| crystal | symmetry | method | result |
|---|---|---|---|
| monoclinic ordered Cs₁.₅Na₀.₅USe₃ | C2/m | r2SCAN+rVV10 | barycentre of the filled part of the Se 4p band referenced to the Fermi energy -2.58 eV |
| tetragonal B₂C₂La | P4/mbm | r2SCAN | barycentre of the filled part of the C 2p band referenced to the Fermi energy -4.98 eV |
| monoclinic Cl₈MnNaPb₂ | P2/m | r2SCAN+U+rVV10 | barycentre of the filled part of the Cl 3p band referenced to the Fermi energy -2.13 eV |
| monoclinic As₄LaSr₂Zn₂ | C2/m | r2SCAN+rVV10 | barycentre of the filled part of the As 4s band referenced to the Fermi energy -10.84 eV; As 4p electron count per atom (filled states) 4.4; barycentre of the filled part of the As 4p band referenced to the Fermi energy -2.64 eV |
| trigonal ordered Ta₀.₅Nb₁.₅CAs | P3m1 | r2SCAN | barycentre of the filled part of the As 4s band referenced to the Fermi energy -12.08 eV; As 4p electron count per atom (filled states) 3.6; barycentre of the filled part of the As 4p band referenced to the Fermi energy -4.15 eV |
| hexagonal BiCuEu | P6₃/mmc | r2SCAN+rVV10 | barycentre of the filled part of the Bi 6s band referenced to the Fermi energy -11.53 eV; Bi 6p electron count per atom (filled states) 3.9; barycentre of the filled part of the Bi 6p band referenced to the Fermi energy -2.99 eV |
| laitakarite (Bi₄SSe₂) | - | r2SCAN+rVV10 | barycentre of the filled part of the S 3p band referenced to the Fermi energy -3.66 eV |
| orthorhombic BeMnTe₃Tl | Cmcm | r2SCAN+rVV10 | barycentre of the filled part of the Te 5s band referenced to the Fermi energy -11.09 eV; Te 5p electron count per atom (filled states) 4.4; barycentre of the filled part of the Te 5p band referenced to the Fermi energy -2.60 eV |
| tetragonal Cu₂GaSe₄Sr | I-42m | r2SCAN | barycentre of the filled part of the Se 4p band referenced to the Fermi energy -2.98 eV |
| rhombohedral ordered SnSe₀.₅S₀.₅ | R-3m | r2SCAN+rVV10 | barycentre of the filled part of the S 3p band referenced to the Fermi energy -3.97 eV |
| monoclinic CuMnSe₂TeTl | P2₁/m | r2SCAN | barycentre of the filled part of the Se 4p band referenced to the Fermi energy -3.21 eV |
| rhombohedral Li₃Pa₃Se₈V | R-3m | r2SCAN | barycentre of the filled part of the Se 4p band referenced to the Fermi energy -3.55 eV |
| rhombohedral CS₃Te₄Y₈ | R-3m | r2SCAN | barycentre of the filled part of the Te 5p band referenced to the Fermi energy -3.90 eV; S 3p electron count per atom (filled states) 4.6; barycentre of the filled part of the S 3p band referenced to the Fermi energy -5.49 eV |
| monoclinic BaLiSe₃U | P2₁/m | r2SCAN+rVV10 | barycentre of the filled part of the Se 4p band referenced to the Fermi energy -3.58 eV |
| Sm8CrTe13Cl | Cmc21 | r2SCAN+rVV10 | barycentre of the filled part of the Te 5p band referenced to the Fermi energy -2.62 eV; Cl 3p electron count per atom (filled states) 5.4; barycentre of the filled part of the Cl 3p band referenced to the Fermi energy -5.36 eV |
| MgGaTe3 | P21/m | r2SCAN+rVV10 | barycentre of the filled part of the Te 5p band referenced to the Fermi energy -2.86 eV |